First-principles data

With r²SCAN+U, we obtain for NbV3P6O24 [P1] a theoretical band gap of 0.74 eV. Calculations on FeCoSi (iron cobalt silicide) [P63/mmc] with DFT (r2SCAN) yield a theoretical band gap of 0.00 eV.